Simulation summary

We ran r²SCAN on Ti$_{7}$TaC$_{8}$ (space group No. 225) and found that its electronic DOS at the Fermi energy is 0.17 per eV per atom.

We ran r²SCAN on Ba$_{8}$Pd$_{3}$Au$_{2}$ (space group No. 65) and found that its electronic DOS at the Fermi energy is 0.62 per eV per atom.

We ran r²SCAN+rVV10 on Ba$_{2}$Sc$_{2}$Si$_{2}$O (space group No. 139) and found that its electronic DOS at the Fermi energy is 0.014 per eV per atom.

When Ti6FeSi2 (space group P-62m) is calculated with r²SCAN, the electronic DOS at the Fermi energy is 0.79 per eV per atom.

We ran r²SCAN on CrAuAl$_{2}$ (space group No. 123) and found that its electronic DOS at the Fermi energy is 0.33 per eV per atom.

We ran r²SCAN on Pt$_{5}$Cu$_{7}$ (space group No. 21) and found that its electronic DOS at the Fermi energy is 0.33 per eV per atom.

We ran r²SCAN on Sc6Ge2AsSe3 (space group C2/m) and found that its electronic DOS at the Fermi energy is 0.20 per eV per atom.

When Cu15Al4Si (space group P4/mmm) is calculated with r²SCAN, the electronic DOS at the Fermi energy is 0.26 per eV per atom.